First-principles data

crystal & symmetry & case & functional & result \\
\hline
CsSbF$_{6}$ & R$\bar{3}$, #148 & F vacancy, in the growth that favours it most & r2SCAN with HSE06 band edges & energy of formation for net charge +1 with the electron chemical potential at the VBM -3.00 eV; energy of formation for net charge 0 with the electron chemical potential at the VBM 1.36 eV; energy of formation for net charge -1 with the electron chemical potential at the VBM 7.18 eV \\
Y$_{4}$SSe$_{5}$ & C2/m, #12 & - & EV93 & harmonic average of the effective mass of holes over crystal directions 0.687 m_0 \\
HfAu$_{4}$ & I4/m, #87 & +1% uniaxial strain along [001] & r2SCAN & frequency of the lowest Γ-point optical mode (negative values denote imaginary frequencies) 71.65 cm-1 \\
Cd$_{2}$TeS & I$\bar{4}$2d, #122 & - & r2SCAN & ΔE$_{f}$ -0.67 eV per atom \\